Computed values

formula; symmetry; functional; result
AlHfZn; P6̄m2, No. 187; DFT (r2SCAN); "partial DOS of Hf 5d states at E_F per eV and Hf atom 0.68; partial DOS of Zn 3d states at E_F per eV and Zn atom 0.017; partial DOS of Al 3p states at E_F per eV and Al atom 0.12"
Ba₄Bi₄Zn; P4₂/nmc, No. 137; r2SCAN+rVV10; "partial DOS of Ba 5d states at E_F per eV and Ba atom 0.35; partial DOS of Zn 3d states at E_F per eV and Zn atom 0.019; partial DOS of Bi 6s states at E_F per eV and Bi atom 0.007; partial DOS of Bi 6p states at E_F per eV and Bi atom 1.31"
Sc2AgGa2; C2/m; DFT (r2SCAN); "partial DOS of Sc 3d states at E_F per eV and Sc atom 0.84; partial DOS of Ag 4d states at E_F per eV and Ag atom 0.063; partial DOS of Ga 4s states at E_F per eV and Ga atom 0.014; partial DOS of Ga 4p states at E_F per eV and Ga atom 0.30"
As₂AuSn; C2/m, No. 12; DFT (r2SCAN); "partial DOS of Au 5d states at E_F per eV and Au atom 0.11; partial DOS of Sn 5s states at E_F per eV and Sn atom 0.049; partial DOS of Sn 5p states at E_F per eV and Sn atom 0.63; partial DOS of As 4s states at E_F per eV and As atom 0.028; partial DOS of As 4p states at E_F per eV and As atom 0.11"
Ca₂HfP₄Ta; P2/m, No. 10; DFT (r2SCAN); "partial DOS of Ca 3d states at E_F per eV and Ca atom 0.12; partial DOS of Hf 5d states at E_F per eV and Hf atom 0.37; partial DOS of Ta 5d states at E_F per eV and Ta atom 0.91; partial DOS of P 3p states at E_F per eV and P atom 0.12"
Au₄InSr₂Zn₃; P4̄m2, No. 115; DFT (r2SCAN); "partial DOS of Sr 4d states at E_F per eV and Sr atom 0.52; partial DOS of Au 5d states at E_F per eV and Au atom 0.061; partial DOS of Zn 3d states at E_F per eV and Zn atom 0.005; partial DOS of In 5s states at E_F per eV and In atom 0.043; partial DOS of In 5p states at E_F per eV and In atom 0.79"
Hf3AuN; Cmcm; DFT (r2SCAN); "partial DOS of Hf 5d states at E_F per eV and Hf atom 0.71; partial DOS of Au 5d states at E_F per eV and Au atom 0.15; partial DOS of N 2p states at E_F per eV and N atom 0.045"
CuGe₄La₂Pt₃; P4̄m2, No. 115; DFT (r2SCAN); "partial DOS of La 5d states at E_F per eV and La atom 0.61; partial DOS of La 4f states at E_F per eV and La atom 0.10; partial DOS of Pt 5d states at E_F per eV and Pt atom 0.27; partial DOS of Cu 3d states at E_F per eV and Cu atom 0.13; partial DOS of Ge 4s states at E_F per eV and Ge atom 0.077; partial DOS of Ge 4p states at E_F per eV and Ge atom 0.35"
Bi₃NZr₅; P6₃/mcm, No. 193; DFT (r2SCAN); "partial DOS of Zr 4d states at E_F per eV and Zr atom 1.02; partial DOS of Bi 6s states at E_F per eV and Bi atom 0.034; partial DOS of Bi 6p states at E_F per eV and Bi atom 0.13; partial DOS of N 2p states at E_F per eV and N atom 0.12"
La₃Os; Pnma, No. 62; DFT (r2SCAN); "partial DOS of La 5d states at E_F per eV and La atom 1.04; partial DOS of La 4f states at E_F per eV and La atom 0.096; partial DOS of Os 5d states at E_F per eV and Os atom 0.41"
Ca₂Ga₄Rh₅; Fmmm, No. 69; DFT (r2SCAN); "partial DOS of Ca 3d states at E_F per eV and Ca atom 0.18; partial DOS of Rh 4d states at E_F per eV and Rh atom 0.65; partial DOS of Ga 4s states at E_F per eV and Ga atom 0.052; partial DOS of Ga 4p states at E_F per eV and Ga atom 0.43"
Au₃In₃Sr; Pmmn, No. 59; DFT (r2SCAN); "partial DOS of Sr 4d states at E_F per eV and Sr atom 0.33; partial DOS of Au 5d states at E_F per eV and Au atom 0.073; partial DOS of In 5s states at E_F per eV and In atom 0.091; partial DOS of In 5p states at E_F per eV and In atom 0.39"